Computed values

We ran r2SCAN on NaNb10O18 in P21/c and found that its conduction-band effective mass at 3° from [101] is 0.85 mₑ, its conduction-band effective mass at 14° from [10−1] is 1.4 mₑ and its b-axis electron effective mass is 1.5 mₑ.

When Ag2CaBaAs2 in P-3m1, trigonal is calculated with r2SCAN+rVV10, the compression modulus is 58 GPa.

When ZnLa2VO6 in R-3 is calculated with r2SCAN, the mean atomic volume is 12 Å^3/atom.

When Cu2ScGaO4 in P-3m1 is calculated with r2SCAN, the heat capacity per unit mass at constant volume and 298 K is 0.508 J g⁻¹ K⁻¹.